DFT-PBEsol run on Sn2Zr4CN (space group #164) finished: cell volume V (8 atoms) = 137.7 Å³
DFT-r2SCAN run on tetragonal Pt2Si finished: cell volume V = 92.64 Å³, number of formula units Z = 2, volume per atom = 15.44 Å³
r2SCAN+rVV10 run on Mo2C8O2NCl4 (space group #65) finished: cell volume V (68 atoms) = 955.4 Å³
DFT-r2SCAN run on L11 AgPt (space group #166) finished: cell volume V (hexagonal axes) = 96.18 Å³, number of atoms in the cell = 6